Simulation summary

When CsNaAgH3 in P2_1/m is calculated with r2SCAN meta-GGA, the ΔH_f is -0.12 eV/atom. We ran SevenNet-0 (machine-learned potential) on a neutral vacancy on the Sr sublattice (V_{Sr}) in Sr2Pd3Ge in R-3m (pure-element reservoirs, 24-atom supercell) and found that its E_f is 1.10 eV. We ran r2SCAN+SOC on electrons in Ag2HgSiO4 in Fmm2 (remark: The undoped crystal's own electrons and holes change the coefficient by 10 μV/K or more up to 10¹⁹ per cm³ at 300 K, up to 10¹⁹ at 600 K and up to 10²⁰ at 900 K, and the second set's often at heavier doping and lower temperature too. Those values hang on the gap, and on giving electrons and holes the same relaxation time. r2SCAN usually makes a gap too narrow. HSE06 gives these bands a gap of 1.09 eV) and found that its (PF/τ)_max (300 K) is 2.1 ×10¹⁰ W/(m K² s), its (PF/τ)_max (600 K) is 5.8 ×10¹⁰ W/(m K² s) and its (PF/τ)_max (900 K) is 11 ×10¹⁰ W/(m K² s). We ran r2SCAN meta-GGA on MgPd2 in C2/m and found that its imaginary part of the interband dielectric function at 0.5 eV is 54, its imaginary part of the interband dielectric function at 0.75 eV is 33, its imaginary part of the interband dielectric function at 1 eV is 23, its imaginary part of the interband dielectric function at 1.25 eV is 23, its imaginary part of the interband dielectric function at 1.5 eV is 24 and its imaginary part of the interband dielectric function at 2 eV is 20. When Ba3CaRh2O9 in P-3m1 is calculated with r2SCAN meta-GGA, the rhodium site moment is 0.90 μ_B. When mobile holes (h⁺) in Ag2CdSiTeSe3 in Cm is calculated with r2SCAN+SOC (remark: The undoped crystal's own electrons and holes change the coefficient by 10 μV/K or more up to 10¹⁸ per cm³ at 600 K and up to 10¹⁹ at 900 K, and the second set's often at heavier doping and lower temperature too. Those values, of which some even have their sign reversed, hang on the gap, and on giving electrons and holes the same relaxation time. r2SCAN usually makes a gap too narrow. HSE06 gives these bands a gap of 1.20 eV), the 900 K Seebeck coefficient when doped to 1e+18 carriers per cubic centimeter is -3 uV/K, the 900 K Seebeck coefficient when doped to 1e+19 carriers per cubic centimeter is 490 uV/K, the 900 K Seebeck coefficient when doped to 1e+20 carriers per cubic centimeter is 321 uV/K and the 900 K Seebeck coefficient when doped to 1e+21 carriers per cubic centimeter is 129 uV/K. We ran r2SCAN meta-GGA on Rh2SnP in P2_1/c and found that its shortest Rh–P bond length is 2.32 Å and its shortest Rh–Sn bond length is 2.63 Å. We ran r2SCAN+SOC on holes in CuBSe2 in C2/m (remark: The undoped crystal's own electrons and holes change the coefficient by 10 μV/K or more up to 10²¹ per cm³ at 300 K, up to 10²¹ at 600 K and up to 10²¹ at 900 K, and the second set's often at heavier doping and lower temperature too. Those values hang on the overlap, and on giving electrons and holes the same relaxation time. r2SCAN can close a real gap) and found that its 900 K Seebeck coefficient when doped to 1e+18 carriers per cubic centimeter is 13 uV/K, its 900 K Seebeck coefficient when doped to 1e+19 carriers per cubic centimeter is 13 uV/K, its 900 K Seebeck coefficient when doped to 1e+20 carriers per cubic centimeter is 15 uV/K and its 900 K Seebeck coefficient when doped to 1e+21 carriers per cubic centimeter is 25 uV/K. When interstitial H (H_{i}) in Sr2CaMoO6 in P2_1/c is calculated with r2SCAN with HSE06 band edges (remark: further charges may be stable), the zero-phonon line (ZPL) for hole capture at q = 0 is 3.09 eV, the reorganisation energy λ for hole capture by a centre of charge 0 is 0.92 eV, the average phonon energy for hole capture in charge state 0 is 74 meV, the lower limit of the Huang-Rhys parameter for hole capture at q = 0 is 12.4, the classical barrier for nonradiative hole capture in charge state 0 is 1.27 eV and the emission maximum assuming radiative hole capture by a center of charge 0 is 2.17 eV. We ran r2SCAN meta-GGA on Y2Zr7N10 in P6_3/mmc and found that its ΔH_f is -1.82 eV/atom. We ran r2SCAN meta-GGA on CaMg5P4 in P-3m1 (remark: without LO-TO splitting) and found that its highest optical phonon frequency at Γ is 357 cm^-1. When Ca2Pb3O8 in C2/m is calculated with r2SCAN meta-GGA, the ion-clamped dielectric constant (r²SCAN) is 4.25. We ran r2SCAN meta-GGA on recoil-free γ-ray resonance absorption by tin-119 in ordered Ag7Sn0.5Ge0.5 in Amm2 and found that its Sn IS vs. CaSnO3 or SnO2 is 2.17 mm/s, its Sn Mössbauer ΔE_Q is -0.35 mm/s, its V_zz(Sn) is 4.18 ×10²¹ V/m² and its tin electric field gradient (EFG) asymmetry parameter is 0.00. We ran HSE06 hybrid DFT on DyMn2O5 in Pbam and found that its high-frequency dielectric constant is 5.29, its refractive index n is 2.30, its n_max − n_min is 0.305, its below-gap reflectance is 0.155 and its high-frequency polarizability α_∞ is 12.3 Å³ per formula unit. We ran r2SCAN meta-GGA on GdTcRhSi2 in I-4m2 and found that its volume per atom is 17.0 A^3/atom. When SrPdIn in Pbcm is calculated with r2SCAN meta-GGA, the reflectance at 450 nm is 55 %, the reflectance at 550 nm is 64 %, the reflectance at 633 nm is 65 % and the reflectance at 650 nm is 65 %.